Compound; Symmetry; Method; Result
CsHoZnTe3; No. 63; r2SCANh; "unit cell volume (24 atoms) 876.7 Å³; volume per atom 36.53 Å³"
In4NPAs2; No. 160; HISS; "conventional cell volume (hexagonal axes) 570.4 Å³; number of atoms in the cell 24"